Calculated properties

* orthorhombic Ca₂LaIr [#62]: GGA-PBEsol unit cell volume (16 atoms) 468.7 Å³